YAu2In3 (space group Pmc21)
functional: r²SCAN
absorption cross section per particle volume (C_abs/V) for a small sphere immersed in water, 400 to 700 nm: 12 μm²/μm³
absorption cross section per particle volume (C_abs/V) for a small sphere immersed in water, 700 to 1350 nm: 3.0 μm²/μm³

Ir3AuBi8 (space group R-3)
functional: r2SCAN+rVV10
absorption cross section per particle volume (C_abs/V) for a small sphere immersed in water, 400 to 700 nm: 11 μm²/μm³
absorption cross section per particle volume (C_abs/V) for a small sphere immersed in water, 700 to 1350 nm: 3.4 μm²/μm³

A15 V3Ga (space group Pm-3n)
functional: r²SCAN
absorption cross section per particle volume (C_abs/V) for a small sphere immersed in water, 400 to 700 nm: 11 μm²/μm³
absorption cross section per particle volume (C_abs/V) for a small sphere immersed in water, 700 to 1350 nm: 4.2 μm²/μm³

Mg5Zn3 (space group P6_3/mcm)
functional: r²SCAN
absorption cross section per particle volume (C_abs/V) for a small sphere immersed in water, 400 to 700 nm: 5.6 μm²/μm³
absorption cross section per particle volume (C_abs/V) for a small sphere immersed in water, 700 to 1350 nm: 1.3 μm²/μm³

Rh7Sn (space group Fm-3m)
functional: r²SCAN
absorption cross section per particle volume (C_abs/V) for a small sphere immersed in water, 400 to 700 nm: 12 μm²/μm³
absorption cross section per particle volume (C_abs/V) for a small sphere immersed in water, 700 to 1350 nm: 2.2 μm²/μm³

LaPt4Al (space group Cmmm)
functional: r²SCAN
absorption cross section per particle volume (C_abs/V) for a small sphere immersed in water, 400 to 700 nm: 17 μm²/μm³
absorption cross section per particle volume (C_abs/V) for a small sphere immersed in water, 700 to 1350 nm: 5.0 μm²/μm³

Pd3CuAl4 (space group P4/mmm)
functional: r²SCAN
absorption cross section per particle volume (C_abs/V) for a small sphere immersed in water, 400 to 700 nm: 24 μm²/μm³
absorption cross section per particle volume (C_abs/V) for a small sphere immersed in water, 700 to 1350 nm: 3.9 μm²/μm³

Nb6AuIn (space group Pm-3)
functional: r²SCAN
absorption cross section per particle volume (C_abs/V) for a small sphere immersed in water, 400 to 700 nm: 11 μm²/μm³
absorption cross section per particle volume (C_abs/V) for a small sphere immersed in water, 700 to 1350 nm: 3.5 μm²/μm³

PdZr2Se6 (space group C2/m)
functional: r2SCAN+rVV10
absorption cross section per particle volume (C_abs/V) for a small sphere immersed in water, 400 to 700 nm: 11 μm²/μm³
absorption cross section per particle volume (C_abs/V) for a small sphere immersed in water, 700 to 1350 nm: 7.4 μm²/μm³

SrCa2YSe4 (space group P2/m)
functional: r2SCAN+rVV10
absorption cross section per particle volume (C_abs/V) for a small sphere immersed in water, 400 to 700 nm: 2.3 μm²/μm³
absorption cross section per particle volume (C_abs/V) for a small sphere immersed in water, 700 to 1350 nm: 23 μm²/μm³

ZrTi5 (space group P-62m)
functional: r²SCAN
absorption cross section per particle volume (C_abs/V) for a small sphere immersed in water, 400 to 700 nm: 12 μm²/μm³
absorption cross section per particle volume (C_abs/V) for a small sphere immersed in water, 700 to 1350 nm: 3.6 μm²/μm³

ScIrSi3 (space group I4mm)
functional: r²SCAN
absorption cross section per particle volume (C_abs/V) for a small sphere immersed in water, 400 to 700 nm: 11 μm²/μm³
absorption cross section per particle volume (C_abs/V) for a small sphere immersed in water, 700 to 1350 nm: 3.7 μm²/μm³

ScHfRh4Si2 (space group Amm2)
functional: r²SCAN
absorption cross section per particle volume (C_abs/V) for a small sphere immersed in water, 400 to 700 nm: 12 μm²/μm³
absorption cross section per particle volume (C_abs/V) for a small sphere immersed in water, 700 to 1350 nm: 5.3 μm²/μm³

LaMgIn2 (space group Fm-3m)
functional: r²SCAN
absorption cross section per particle volume (C_abs/V) for a small sphere immersed in water, 400 to 700 nm: 15 μm²/μm³
absorption cross section per particle volume (C_abs/V) for a small sphere immersed in water, 700 to 1350 nm: 4.5 μm²/μm³

LaTiSn3 (space group P63/mmc)
functional: r²SCAN
absorption cross section per particle volume (C_abs/V) for a small sphere immersed in water, 400 to 700 nm: 12 μm²/μm³
absorption cross section per particle volume (C_abs/V) for a small sphere immersed in water, 700 to 1350 nm: 4.1 μm²/μm³

ScTa4Mn5 (space group P4/mmm)
functional: r²SCAN
absorption cross section per particle volume (C_abs/V) for a small sphere immersed in water, 400 to 700 nm: 9.9 μm²/μm³
absorption cross section per particle volume (C_abs/V) for a small sphere immersed in water, 700 to 1350 nm: 4.2 μm²/μm³

YTaN2 (space group P6_3/mmc)
functional: r²SCAN
absorption cross section per particle volume (C_abs/V) for a small sphere immersed in water, 400 to 700 nm: 11 μm²/μm³
absorption cross section per particle volume (C_abs/V) for a small sphere immersed in water, 700 to 1350 nm: 1.8 μm²/μm³

SrCa2InO (space group P4/mmm)
functional: r2SCAN+rVV10
absorption cross section per particle volume (C_abs/V) for a small sphere immersed in water, 400 to 700 nm: 16 μm²/μm³
absorption cross section per particle volume (C_abs/V) for a small sphere immersed in water, 700 to 1350 nm: 15 μm²/μm³

HfTiZn4 (space group F-43m)
functional: r²SCAN
absorption cross section per particle volume (C_abs/V) for a small sphere immersed in water, 400 to 700 nm: 17 μm²/μm³
absorption cross section per particle volume (C_abs/V) for a small sphere immersed in water, 700 to 1350 nm: 4.9 μm²/μm³

Sr2ZnSi3 (space group Fmmm)
functional: r²SCAN
absorption cross section per particle volume (C_abs/V) for a small sphere immersed in water, 400 to 700 nm: 11 μm²/μm³
absorption cross section per particle volume (C_abs/V) for a small sphere immersed in water, 700 to 1350 nm: 11 μm²/μm³

Ba2Zn3Ga4Sn (space group P-4m2)
functional: r²SCAN
absorption cross section per particle volume (C_abs/V) for a small sphere immersed in water, 400 to 700 nm: 13 μm²/μm³
absorption cross section per particle volume (C_abs/V) for a small sphere immersed in water, 700 to 1350 nm: 6.3 μm²/μm³

Sc7Rh2Te2 (space group Imm2)
functional: r²SCAN
absorption cross section per particle volume (C_abs/V) for a small sphere immersed in water, 400 to 700 nm: 16 μm²/μm³
absorption cross section per particle volume (C_abs/V) for a small sphere immersed in water, 700 to 1350 nm: 6.7 μm²/μm³

La2Ge2Bi (space group Cmmm)
functional: r2SCAN+rVV10
absorption cross section per particle volume (C_abs/V) for a small sphere immersed in water, 400 to 700 nm: 13 μm²/μm³
absorption cross section per particle volume (C_abs/V) for a small sphere immersed in water, 700 to 1350 nm: 5.5 μm²/μm³

YNi2Pt3 (space group P6/mmm)
functional: r²SCAN
absorption cross section per particle volume (C_abs/V) for a small sphere immersed in water, 400 to 700 nm: 15 μm²/μm³
absorption cross section per particle volume (C_abs/V) for a small sphere immersed in water, 700 to 1350 nm: 3.6 μm²/μm³

CaY3Pt4 (space group Pm)
functional: r²SCAN
absorption cross section per particle volume (C_abs/V) for a small sphere immersed in water, 400 to 700 nm: 15 μm²/μm³
absorption cross section per particle volume (C_abs/V) for a small sphere immersed in water, 700 to 1350 nm: 6.9 μm²/μm³

PrNi9Si2 (space group I4_1/amd)
functional: r²SCAN
absorption cross section per particle volume (C_abs/V) for a small sphere immersed in water, 400 to 700 nm: 17 μm²/μm³
absorption cross section per particle volume (C_abs/V) for a small sphere immersed in water, 700 to 1350 nm: 3.4 μm²/μm³

Cu2NiSn (space group P4/mmm)
functional: r²SCAN
absorption cross section per particle volume (C_abs/V) for a small sphere immersed in water, 400 to 700 nm: 21 μm²/μm³
absorption cross section per particle volume (C_abs/V) for a small sphere immersed in water, 700 to 1350 nm: 6.3 μm²/μm³

Y2MnFe (space group R3m)
functional: r2SCAN+rVV10
absorption cross section per particle volume (C_abs/V) for a small sphere immersed in water, 400 to 700 nm: 19 μm²/μm³
absorption cross section per particle volume (C_abs/V) for a small sphere immersed in water, 700 to 1350 nm: 5.8 μm²/μm³

Ba2Au2In3 (space group C2/m)
functional: r²SCAN
absorption cross section per particle volume (C_abs/V) for a small sphere immersed in water, 400 to 700 nm: 21 μm²/μm³
absorption cross section per particle volume (C_abs/V) for a small sphere immersed in water, 700 to 1350 nm: 4.9 μm²/μm³

SrPt2GaGe (space group P4/nmm)
functional: r²SCAN
absorption cross section per particle volume (C_abs/V) for a small sphere immersed in water, 400 to 700 nm: 28 μm²/μm³
absorption cross section per particle volume (C_abs/V) for a small sphere immersed in water, 700 to 1350 nm: 4.0 μm²/μm³

Ba6Mg5Ag (space group Cmmm)
functional: r²SCAN
absorption cross section per particle volume (C_abs/V) for a small sphere immersed in water, 400 to 700 nm: 27 μm²/μm³
absorption cross section per particle volume (C_abs/V) for a small sphere immersed in water, 700 to 1350 nm: 12 μm²/μm³

Sc3RhGaAl2Sn2 (space group Amm2)
functional: r²SCAN
absorption cross section per particle volume (C_abs/V) for a small sphere immersed in water, 400 to 700 nm: 11 μm²/μm³
absorption cross section per particle volume (C_abs/V) for a small sphere immersed in water, 700 to 1350 nm: 3.9 μm²/μm³